At the r2SCAN+rVV10 shifted to the HSE06 gap level, CsSm₂CuSe₄ [Cmcm, no. 63] (remark: 4f levels left out) shows a calculated absorption onset relative to the band gap of 0.46 eV, a lowest photon energy with direct absorption coefficient α_dir ≥ 10 μm⁻¹ of 3.17 eV, an optical absorption coefficient for vertical transitions at a wavelength of 589 nm of 1.1 per μm and a photovoltaic efficiency limit of a 0.5 μm film from direct optical transitions of 14.6 %. At the r2SCAN+rVV10 shifted to the HSE06 gap level, K₂CeBr₄F₂ [C2/m, no. 12] shows a calculated absorption onset relative to the band gap of 0.23 eV, a lowest photon energy with direct absorption coefficient α_dir ≥ 10 μm⁻¹ of 2.91 eV, an optical absorption coefficient for vertical transitions at a wavelength of 589 nm of 0.00 per μm and a photovoltaic efficiency limit of a 0.5 μm film from direct optical transitions of 12.3 %. According to r2SCAN shifted to the HSE06 gap, Ag₂MgTiS₄ [I4̄, no. 82] has a calculated absorption onset relative to the band gap of 0.39 eV, a lowest photon energy with direct absorption coefficient α_dir ≥ 10 μm⁻¹ of 2.89 eV, an optical absorption coefficient for vertical transitions at a wavelength of 589 nm of 0.00 per μm and a photovoltaic efficiency limit of a 0.5 μm film from direct optical transitions of 6.2 %. At the r2SCAN+rVV10 shifted to the HSE06 gap level, Ac2NTeF [I-4m2] shows a calculated absorption onset relative to the band gap of 0.40 eV, a lowest photon energy with direct absorption coefficient α_dir ≥ 10 μm⁻¹ of 3.41 eV, an optical absorption coefficient for vertical transitions at a wavelength of 589 nm of 0.00 per μm and a photovoltaic efficiency limit of a 0.5 μm film from direct optical transitions of 6.3 %.